Computed values

Ba3Ge2B6O16 in P-1 was studied in r2SCAN meta-GGA, where its rms atomic displacement of barium per Cartesian direction at 298 K equals 0.089 angstrom, its rms atomic displacement of germanium per Cartesian direction at 298 K equals 0.069 angstrom, its rms atomic displacement of boron per Cartesian direction at 298 K equals 0.077 angstrom and its rms atomic displacement of oxygen per Cartesian direction at 298 K equals 0.097 angstrom.
NiRhCuAl in F-43m was studied in r2SCAN meta-GGA, where its elastic stiffness constant C11 equals 252 GPa, its elastic stiffness constant C12 equals 174 GPa and its elastic stiffness constant C44 equals 120 GPa.
In4Al2P5As in P3m1 (+0.8% isotropic strain within the (0001) plane) was studied in DFT (PBEsol), where its conduction-band effective mass equals 0.08 m₀.
Within r2SCAN+rVV10, Ca2P2Se6 in R-3 is found to have a phonon contribution to the Helmholtz free energy (T = 50 K) of 35 meV/atom, a phonon contribution to the Helmholtz free energy (T = 100 K) of 30 meV/atom, a phonon contribution to the Helmholtz free energy (T = 200 K) of 10 meV/atom, a phonon contribution to the Helmholtz free energy (T = 298 K) of -20 meV/atom, a phonon contribution to the Helmholtz free energy (T = 600 K) of -156 meV/atom and a phonon contribution to the Helmholtz free energy (T = 1000 K) of -393 meV/atom.
Within the RPA on formation and cohesion (on r2SCAN's orbitals), Ca5P8 in C2/m is found to have a RPA formation energy of -1.02 eV/atom and an E_coh (RPA) of 3.68 eV/atom.
Within HSE06 hybrid DFT, rhodium monoarsenide in P6_3/mmc (remark: without LO-TO splitting) is found to have a highest Γ-point phonon frequency of 225 1/cm.
The point defect Sr_Ag in silver gallium sulfide in Pna2_1 (at the allowed chemical potentials that minimize its formation energy) was studied in r2SCAN with HSE06 band edges, where its E_form at the VBM (q = +1) equals 0.03 eV, its E_form at the VBM (q = 0) equals 2.38 eV and its E_form at the VBM (q = -1) equals 5.17 eV.
Within r2SCAN with HSE06 band edges, the point defect Va_N in Sr3P6O6N8 in P-3 (6g position (0.03, 0.33, 0.39), host decomposition products as atomic reservoirs) (remark: further charges may be stable) is found to have a formation energy (EF = Eg/2) of 2.21 eV.